crystal; symmetry; observed; method; vibrational entropy (50 K) [J/(mol K)]; vibrational entropy (100 K) [J/(mol K)]; vibrational entropy (200 K) [J/(mol K)]; vibrational entropy (298 K) [J/(mol K)]; vibrational entropy (600 K) [J/(mol K)]; vibrational entropy (1000 K) [J/(mol K)]
ordered Sc2Se2.5S0.5; C2/m, no. 12; -; DFT (r2SCAN); 16.0; 55.0; 121.5; 167.0; 251.0; 314.0
BaHfSi3O9; P-6c2; -; DFT (r2SCAN); 22; 70; 165; 248; 437; 601
ZnCu2O4; I41/a, no. 88; -; DFT (r2SCAN); 7.0; 30.8; 86.1; 133.7; 238.0; 323.4
Al2SeO6; Pnnm; -; DFT (r2SCAN); 1.8; 12.6; 54.0; 101.7; 224.1; 329.4
Ti2MnO5; C2/c, no. 15; -; r²SCAN+U; 5.6; 27.2; 86.4; 140.8; 260.0; 356.8
CoV3O8; P1; -; r²SCAN+U; 8; 42; 130; 208; 382; 526
YSbF8; P21/m; -; DFT (r2SCAN); 22; 71; 165; 240; 396; 519
CuAl2O4; Cm; CuAl2O4 (Fd-3m): standard entropy 111.3 J/(mol K) (298 K); DFT (r2SCAN); 3.5; 16.8; 57.4; 99.4; 198.8; 282.8
Li10B14O25Cl2; F23, no. 196; -; DFT (r2SCAN); 15; 87; 321; 561; 1178; 1749
VGaF6; R-3, no. 148; -; r²SCAN+U; 8.8; 38.4; 109.6; 168.8; 292.8; 391.2
ZnS2O6F2; P-3, no. 147; -; r²SCAN+rVV10; 21; 66; 146; 211; 358; 484
CuBa2O4; I4/mmm, no. 139; -; DFT (r2SCAN); 14.0; 50.4; 123.9; 181.3; 294.0; 381.5
La2OS2; Cmc21; -; DFT (r2SCAN); 15.0; 49.5; 111.0; 154.5; 237.5; 300.5
NiTiGe; Pnma, no. 62; -; DFT (r2SCAN); 3.9; 20.1; 54.9; 81.0; 130.5; 168.3
γ-CaSO4; P6222, no. 180; standard entropy 108.4 J/(mol K) (soluble β, 298.15 K); DFT (r2SCAN); 7.8; 30.0; 73.8; 109.2; 189.0; 258.0
Ca2RuSbO6; P21/c; -; DFT (r2SCAN); 8; 39; 118; 188; 340; 462
Co(VO)2(PO4)2·4H2O; P-1, no. 2; -; r²SCAN+U; 22; 86; 235; 367; 680; 961
PdSe2; P21/c, no. 14; -; r²SCAN+rVV10; 14.7; 39.9; 80.1; 107.7; 158.4; 196.2
NpNiBaO6; C2, no. 5; -; r²SCAN+U; 24.3; 66.6; 147.6; 213.3; 351.9; 461.7
SnHPO3; Cc, no. 9; -; r²SCAN+rVV10; 15.0; 39.0; 81.6; 114.6; 190.2; 256.8
stannite Cu2CdSnSe4; I-42m; -; DFT (r2SCAN); 53.6; 132.0; 248.0; 322.4; 459.2; 560.0
Nb3S4; P63/m, no. 176; -; DFT (r2SCAN); 11.2; 44.8; 117.6; 175.0; 288.4; 375.9
MgBa2O3; C2/c, no. 15; -; DFT (r2SCAN); 18.6; 54.6; 118.2; 166.2; 262.2; 336.6
SrV6O11; Cc; -; r²SCAN+U; 13; 63; 194; 315; 585; 803
Zn2CdMg2Te5; I-4m2, no. 119; -; r²SCAN+rVV10; 75; 174; 317; 410; 581; 707
Yb2O2CN2; P-3m1, no. 164; -; DFT (r2SCAN); 9.8; 37.1; 93.8; 140.0; 239.4; 320.6
Ruddlesden-Popper Sr2TiO4; I4/mmm; standard entropy 38 cal/(mol K) (298.16 K, low-temperature calorimetry); DFT (r2SCAN); 9.8; 41.3; 107.1; 159.6; 268.8; 354.9
AgErBaSe3; Cmcm, no. 63; -; r²SCAN+rVV10; 42.0; 109.2; 200.4; 257.4; 360.6; 436.2
Pd2BiLiO4; P4/nmm, no. 129; -; DFT (r2SCAN); 16.0; 47.2; 110.4; 164.8; 285.6; 383.2
HgZnTe2; Pmn21; -; r²SCAN+rVV10; 45.2; 91.6; 152.8; 191.2; 260.0; 310.8
NbRbO3; P-1, no. 2; -; DFT (r2SCAN); 19.0; 46.5; 93.5; 130.0; 206.0; 267.0
UCa3O6; P21/c, no. 14; -; DFT (r2SCAN); 16; 58; 149; 224; 380; 503